* SrPdAu (space group Imma, #74): r²SCAN bulk resistivity times mean free path along the axis where the product is largest 27.7 ×10⁻¹⁶ Ω m²
* brannerite-type cadmium metavanadate, N substituting for O, site 4i at 0.33 0 0.87: r2SCAN with HSE06 band edges 0–0 transition energy for electron capture starting from charge state 0 2.03 eV, lattice relaxation energy for electron capture by the 0 charge state 0.96 eV, average phonon energy ⟨ħω⟩ for electron trapping at a defect of charge 0 67 meV, lower bound on the electron–phonon coupling strength (Huang–Rhys S) for electron capture at defect charge 0 14.4, classical barrier height E$_b$ for radiationless electron capture at defect charge 0 0.30 eV, photoluminescence peak energy for radiative recombination of a conduction-band electron with the defect in charge state 0 1.07 eV
* Y$_4$AgGa$_3$ (space group P4/mmm, #123): r²SCAN (remark: metallic, and in good metals electrons carry most of the heat) carrier thermal conductivity at room temperature according to the Wiedemann–Franz law 16 W/(m K), K/G 1.89, longitudinal sound velocity 4.49 km/s, transverse elastic wave velocity v$_t$ 2.50 km/s, average speed of sound 2.78 km/s, Debye temperature T$_D$ 291 K, amorphous limit of the lattice thermal conductivity 0.65 W/(m K)
* Sc$_2$NiAs$_2$ (space group P6$_3$/mmc, #194): r²SCAN formation enthalpy -1.3 eV atom⁻¹
* ZnFe$_2$F$_6$ (space group P4$_2$/mnm, #136): r2SCAN+U modulus of rigidity 35.4 GPa, modulus of elasticity 96.3 GPa, Poisson's ratio 0.36, ρ$_{calc}$ 4.48 g/cm^3, hydrostatic bulk modulus 112 GPa, universal anisotropy 1.9
* hexagonal AlN(11$\bar{2}$0) grown on tetragonal CaMoO$_4$(001): r2SCAN+rVV10 W$_{sep}$ 2.20 J/m^2, d$_{min}$ (film–substrate) 1.82 Å, potential step due to the interface dipole 0.141 eV
* KAlP$_2$S$_7$ (space group C2, #5): r²SCAN EFG tensor eigenvalue V$_{zz}$ for K 1.34 ×10²¹ V/m², EFG asymmetry (K) 0.53, absolute value of eQV_zz/h at the potassium nucleus 1.96 MHz, highest ν$_{NQR}$(K) 1.02 MHz, EFG tensor eigenvalue V$_{zz}$ for Al -0.72 ×10²¹ V/m², EFG asymmetry (Al) 0.33
* Ba$_{20}$Al$_5$Ru$_7$O$_{44}$ (space group Pm, #6): r²SCAN nearest-neighbour bond length d(Al–O) 1.73 Å, nearest-neighbour bond length d(Ru–O) 1.86 Å, nearest-neighbour bond length d(Ba–O) 2.50 Å
* Sr5Ge2Sb2 (space group Cmce): r2SCAN+rVV10 formation enthalpy -1.0 eV atom⁻¹
* Rb$_2$NaU$_2$O$_7$ (space group Cmcm, #63): r2SCAN+U distance to the convex hull 66 meV per atom, ρ$_{calc}$ 6.19 g/cm^3
* Sc$_3$S$_4$(100) slab (space group C2/m, #12), top layer a half layer of Sc, then 2 S: r²SCAN workfunction 2.1 eV
* Ca5Ga2Si (space group I4/mcm): r²SCAN ρ$_{calc}$ 2.71 g/cm^3
* Sn$_3$Ge$_{11}$ (space group R3m, #160), neutral Ge vacancy (site 7 of 11), 42-atom cell: r2SCAN+rVV10 density of states within about 0.4 eV of the Fermi energy 0.170 states/eV per atom
* Li$_2$NiO$_2$ (space group Immm, #71): r2SCAN+U incompressibility 109 GPa
* Ba2InSbSe5 (space group Cmc21), Sb on In's site: DD-RSH-CAM (remark: further charges may be stable; By its imaginary polar vibration the perfect crystal would distort at 0 K, and these numbers are for the undistorted form) (2+/1+) defect level above the top of the valence band 0.68 eV, (2+/1+) defect level below the bottom of the conduction band 1.03 eV, (1+/0) defect level above the top of the valence band 0.74 eV, (1+/0) defect level below the bottom of the conduction band 0.97 eV
* C$_{12}$H$_{18}$Br$_4$ (space group Cc, #9), F substituting for Br, site 4a at 0.28 0.33 0.79, in equilibrium with the phases into which the crystal would decompose: r2SCAN+rVV10 with HSE06 band edges (remark: further charges may be stable) formation energy (E$_F$ = E$_g$/2) 0.60 eV
* NH4BAsO4F (space group Cc): r2SCAN and r2SCAN+rVV10 max. EO coefficient r$_{ij}$ 2.38 pm/V, maximum electro-optic figure of merit n³r 9.26 pm/V, largest electro-optic n³r normalised to the permittivity along the field 1.79 pm/V
* K$_2$Pa$_2$PuSe$_6$ (space group C2/m, #12): r2SCAN+rVV10 PDOS(E$_F$) of protactinium 6d orbitals per eV per atom of Pa 0.24, PDOS(E$_F$) of protactinium 5f orbitals per eV per atom of Pa 1.00, PDOS(E$_F$) of plutonium 6d orbitals per eV per atom of Pu 0.17, PDOS(E$_F$) of plutonium 5f orbitals per eV per atom of Pu 1.14, PDOS(E$_F$) of selenium 4p orbitals per eV per atom of Se 0.020
* ScPdAuZn (space group F$\bar{4}$3m, #216): r²SCAN plasma frequency 6.40 eV, v$_F$,rms 7.62 ×10⁵ m/s, ρ$_0$ × λ 9.40 ×10⁻¹⁶ Ω m²
* MgTa$_4$Pt$_5$ (space group P4/mmm, #123): r²SCAN ε″ (interband, 3 eV) 12, ε″ (interband, 5 eV) 10
* BaZnSi (space group P6$_3$/mmc, #194): r²SCAN plasma frequency 1.69 eV, v$_F$,rms 3.58 ×10⁵ m/s, ρ$_0$ × λ 69.5 ×10⁻¹⁶ Ω m², lowest plasma frequency ω$_p$ 0.99 eV, plasma frequency along the direction where it is highest 1.95 eV, resistivity–mean free path product along the best axis 56.5 ×10⁻¹⁶ Ω m²
* V2Ti2O7 (space group P-1), (010) surface, 15.0 Å film: r²SCAN surface energy 1.1 J/m^2
* Y$_6$Bi$_5$Se (space group C2/m, #12): r2SCAN+rVV10 bulk resistivity times mean free path along the axis where the product is largest 42.4 ×10⁻¹⁶ Ω m²
* Rb$_2$Cu$_2$AuBr$_6$ (space group C2/m, #12): r2SCAN+rVV10 ε″ (interband, 3 eV) 1.5, ε″ (interband, 5 eV) 1.8
* δ′-dititanium nitride (space group I4$_1$/amd, #141): r²SCAN phonon cutoff energy 79 meV
* Na4Sc3AlO8 (space group R-3m): r²SCAN distance to the convex hull 50 meV per atom, cohesive energy 5.66 eV atom⁻¹, ρ$_{calc}$ 3.57 g/cm^3
* RbAsO$_2$ (rubidium metaarsenite) (space group Pbcm, #57): r²SCAN incompressibility 21 GPa
* Rh4Ge3Sb (space group Pm): r²SCAN L* (CIELAB colour) 77, CIELAB a* -2, b* 3, CIELAB chroma C* 4
* ordered FeSe$_{1.5}$S$_{0.5}$ (space group Pm, #6), at 300 K: r²SCAN κ$_L$ 22 W/(m K), isotopically pure lattice thermal conductivity 25 W/(m K), phonon thermal conductivity κ$_{ph}$ in grains of size 100 nm 14 W/(m K), thermal diffusivity α (lattice only) 9.6 mm²/s, volumetric heat capacity at constant volume 2.34 MJ/(m³ K), anharmonic linewidth/frequency (heat-capacity-weighted, %) 0.26
* KLiWO$_4$ (lithium potassium tungstate) (space group Cc, #9): r2SCAN shifted to the HSE06 gap static refractive index n(0) 1.69, ε$_∞$ 2.85, index of refraction n for 589 nm light 1.71, birefringence Δn at long wavelengths 0.004, optical anisotropy Δn (589 nm) 0.004, reciprocal dispersive power 41
* PbGe$_2$Te$_3$ (space group Cm, #8), -2% biaxial strain in the (001) plane: HSE06 calculated energy gap 0.8 eV
* RbAgF$_3$ (space group Pm$\bar{3}$m, #221), double counting: following, kelvin: 600: PBEsol+DMFT at 600 K magnetic-ion contribution to the states at the poorer edge of the DMFT gap (0 if there is no gap or a wide band sets it) 75 %